Task: estimate the PET-MAD-S 1.6 (machine-learned potential) result for FeSi-type osmium monosilicide.
Answer: unit cell volume 107.5 Å³ and number of atoms in the cell 8

Task: estimate the rigid-ion Morse (force field) result for ZrSiO4 (I-4m2).
Answer: conventional cell volume (12 atoms) 292.5 Å³

Q: What does HSE06 give for Y3IrO6 (R-3, rhombohedral)?
A: The volume of the conventional unit cell (hexagonal axes, Z = 6) is 819.0 Å³.

Q: What does r2SCAN give for CaIr2Al9 (P6/mmm, hexagonal)?
A: The conventional cell volume (12 atoms) is 224.8 Å³.

Task: estimate the PET-MAD-S 1.6 (machine-learned potential) result for marcasite-type RuAs2 (Pnnm).
Answer: conventional cell volume 101.5 Å³ and number of atoms in the cell 6

Q: What does r2SCAN give for Ta2Nb5VN8 (P3m1, trigonal)?
A: The volume of the unit cell is 204.1 Å³ and the number of atoms in the cell is 16.

Q: What does MACE-MPA-0 (machine-learned potential) give for rhombohedral lanthanum gallate?
A: The conventional cell volume (hexagonal axes, 30 atoms) is 363.9 Å³.

Task: estimate the r2SCAN result for ZrFeNi4 (F-43m, cubic).
Answer: cell volume (24 atoms) 301.0 Å³